Computed values

formula, space group, theory, result
zinc vanadium germanide (Zn2VGe2), Imm2, PBEsol, unit-cell volume 166.6 Å³; number of formula units Z 2
Cs2Pd2CoS4, Fmmm, r2SCAN0, unit-cell volume 943.2 Å³; number of atoms in the cell 36
cesium rubidium sulfide (CsRbS2), Imm2, GAM, unit-cell volume 331.3 Å³; number of formula units Z 2
Ag3VSSe3, R3m, PBEsol, unit-cell volume (hexagonal axes) 643.8 Å³; number of formula units Z 3
intermetallic Ru5Ir4, I4/mmm, r2SCAN, unit-cell volume (Z = 2) 248.8 Å³
WMoS3Te, P3m1, r2SCAN+rVV10, unit-cell volume 118.4 Å³; number of formula units Z 1
ZnMnTc2O6, R3, r2SCAN+U, "unit-cell volume (hexagonal axes, 30 atoms) 325.5 Å³; volume per atom 10.85 Å³"
Hg4InAsSe4, R3m, r2SCAN+rVV10, "unit-cell volume (hexagonal axes, 30 atoms) 870.9 Å³"